Computed values

Formula  Symmetry  Theory  Result
CaLa2Ga3  P4/mmm, No. 123  r2SCAN  average net Bader charge per Ca atom 1.31 e; average net Bader charge per La atom 1.21 e; average net Bader charge per Ga atom -1.24 e
Tl2HgSnSe4  I-42m, No. 121  r2SCAN+rVV10  average net Bader charge per Tl atom 0.58 e; average net Bader charge per Hg atom 0.42 e; average net Bader charge per Sn atom 1.27 e; average net Bader charge per Se atom -0.71 e
La3Fe2  C2/m, No. 12  r2SCAN  average net Bader charge per La atom 0.76 e; average net Bader charge per Fe atom -1.15 e
ZnSbF5  C2/c, No. 15  r2SCAN  average net Bader charge per Zn atom 1.55 e; average net Bader charge per Sb atom 2.27 e; average net Bader charge per F atom -0.76 e
K2LiRhH6  P-3m1, No. 164  r2SCAN  average net Bader charge per K atom 0.82 e; average net Bader charge per Li atom 0.87 e; average net Bader charge per Rh atom 0.08 e; average net Bader charge per H atom -0.43 e
LiPb2SbSe4  Imma, No. 74  r2SCAN+rVV10  average net Bader charge per Li atom 0.90 e; average net Bader charge per Pb atom 0.92 e; average net Bader charge per Sb atom 1.02 e; average net Bader charge per Se atom -0.94 e
EuAt2·2H2O  C2/c, No. 15  r2SCAN  average net Bader charge per Eu atom 1.59 e; average net Bader charge per O atom -1.27 e; average net Bader charge per H atom 0.59 e; average net Bader charge per At atom -0.71 e
C3H4BrN3O3Pb  Pna2_1, No. 33  r2SCAN+rVV10  average net Bader charge per Pb atom 1.41 e; average net Bader charge per C atom 1.32 e; average net Bader charge per O atom -1.26 e; average net Bader charge per N atom -0.96 e; average net Bader charge per H atom 0.49 e; average net Bader charge per Br atom -0.67 e
Zr2CoRh  Pmn2_1, No. 31  r2SCAN  average net Bader charge per Zr atom 1.47 e; average net Bader charge per Co atom -1.17 e; average net Bader charge per Rh atom -1.76 e
Sr2YZn4Si4  Immm, No. 71  r2SCAN  average net Bader charge per Sr atom 1.35 e; average net Bader charge per Y atom 1.66 e; average net Bader charge per Zn atom -0.18 e; average net Bader charge per Si atom -0.91 e
SrMgAu2Ge2  P-3m1  r2SCAN  average net Bader charge per Sr atom 1.41 e; average net Bader charge per Mg atom 1.65 e; average net Bader charge per Au atom -1.22 e; average net Bader charge per Ge atom -0.31 e
Sr3YSn12  P4/mmm, No. 123  r2SCAN  average net Bader charge per Sr atom 1.28 e; average net Bader charge per Y atom 1.56 e; average net Bader charge per Sn atom -0.45 e
RbNbCl6  C2/c, No. 15  r2SCAN+rVV10  average net Bader charge per Rb atom 0.89 e; average net Bader charge per Nb atom 2.47 e; average net Bader charge per Cl atom -0.56 e
Rh2Cu2Zn3  R-3m  r2SCAN  average net Bader charge per Rh atom -0.55 e; average net Bader charge per Cu atom 0.00 e; average net Bader charge per Zn atom 0.37 e
K3OsN3  Cmcm, No. 63  r2SCAN  average net Bader charge per K atom 0.82 e; average net Bader charge per Os atom 1.26 e; average net Bader charge per N atom -1.23 e
(C8H14N2)Br2  P-1, No. 2  r2SCAN+rVV10  average net Bader charge per C atom 0.04 e; average net Bader charge per H atom 0.24 e; average net Bader charge per N atom -1.13 e; average net Bader charge per Br atom -0.74 e